{"formula": "Ta₄Pd₃Pt₃", "sg": "Cmmm, orthorhombic", "xc": "r2SCAN", "density of states within about 0.4 eV of the Fermi level [states/eV per atom]": 0.638, "highest zone-centre vibration of the computed cell [cm⁻¹]": 197.9, "energy of mixing from Ta2Pd3 and Ta2Pt3 in the I4/mmm structure [meV/atom]": -10.69}
{"formula": "barium bismuthate", "sg": "Imma, orthorhombic", "xc": "r2SCAN", "daylight through a 10 nm film [%]": 91, "width of hyperbolic range [eV]": 0.06, "mean interband ε2 from 800 to 2500 nm": 0.04}
{"formula": "amorphous germanium-silicon-selenium (26 at.% Ge, 5 at.% Si and 69 at.% Se)", "xc": "r²SCAN+rVV10", "remark": "a learned potential made the glass", "density [g/cm³]": 4.00}
{"formula": "interface between Zr₅Si₃ and O-terminated diamond(111)", "xc": "r²SCAN with HSE06 band edges", "remark": "this method failed its lab check", "electron barrier [eV]": 3.67, "hole barrier [eV]": 1.63}
{"formula": "CaB₂F₈", "sg": "P3̄m1, trigonal", "case": "biaxially strained by +1.6% in the (0001) plane, cell otherwise fixed", "xc": "HSE06", "computed band gap [eV]": 10.06}
{"formula": "Fm-3m Na2S(111) on Fm-3m Na2Se(111)", "xc": "r²SCAN+rVV10 with HSE06 band edges", "valence offset (film less substrate) [eV]": -0.520, "conduction offset (film less substrate) [eV]": 0.118}
{"formula": "CuCoBrCl₃", "sg": "P1, triclinic", "xc": "HSE06", "computed least direct gap [eV]": 2.22}
{"formula": "(011̄5)-oriented Na₂ScInS₄ surface", "sg": "R3̄m, rhombohedral", "xc": "r²SCAN+rVV10", "surface energy [J/m2]": 0.66}